DFT results

r²SCAN run on monoclinic Ca3Au4Zn2 (C2/m) finished: maximum ρλ over the transport axes = 20.9 ×10⁻¹⁶ Ω m²
r²SCAN run on monoclinic Fe2Ru2Ir5 (C2/m) finished: maximum ρλ over the transport axes = 16.1 ×10⁻¹⁶ Ω m²
r²SCAN run on tetragonal Y2ScMg3 (P4/mmm) finished: maximum ρλ over the transport axes = 16.4 ×10⁻¹⁶ Ω m², charge-current spin polarization P_j = -15 %
r²SCAN run on tetragonal YGa2Ge (P4/mmm) finished: maximum ρλ over the transport axes = 10.2 ×10⁻¹⁶ Ω m²